When V2WMo2C5 in R-3m is calculated with MACE-MPA-0 (machine-learned potential), the unit-cell volume (hexagonal axes) is 297.6 Å³, the number of formula units Z is 3 and the volume per atom is 9.921 Å³.
We ran MACE-MPA-0 (machine-learned potential) on B20 FeSi and found that its cell volume V (8 atoms) is 85.96 Å³.
When Ge3SSe2 in Immm is calculated with r2SCAN, the unit cell volume is 256.0 Å³ and the number of formula units Z is 2.
We ran r2SCAN on Li9Rh11Ga24 in C2/m and found that its unit cell volume (Z = 2) is 1204 Å³ and its volume per atom is 13.68 Å³.
When hexagonal Ta₃NiB₅ in P6̄2c, hexagonal is calculated with r2SCAN, the volume of the conventional unit cell is 176.9 Å³ and the number of formula units Z is 2.
When IrPtSb4 in P21/c is calculated with r2SCAN, the cell volume V is 271.6 Å³ and the number of formula units Z is 2.
We ran r2SCAN on tetragonal Ba₂MgAu₇ in P4̄m2, tetragonal and found that its cell volume V is 243.2 Å³ and its number of formula units Z is 1.
We ran r2SCAN+U on BaUTiO6 in P4/nmm and found that its unit cell volume (Z = 2) is 278.5 Å³ and its volume per atom is 15.47 Å³.
We ran r2SCAN+rVV10 on Sn3Ge8Pb in P3m1 and found that its conventional cell volume (Z = 1) is 322.9 Å³.
When orthorhombic IrI₂F₂ in Cmmm, orthorhombic is calculated with optB86b-vdW, the cell volume is 203.2 Å³ and the number of atoms in the cell is 10.
When monoclinic Al₂InP₂As in Cm, monoclinic is calculated with GFN1-xTB (tight binding), the unit cell volume (24 atoms) is 549.1 Å³ and the volume per atom is 22.88 Å³.
When orthorhombic GdNBr₃ in F222, orthorhombic is calculated with r2SCAN, the unit cell volume is 3330 Å³, the number of formula units Z is 16 and the volume per atom is 41.63 Å³.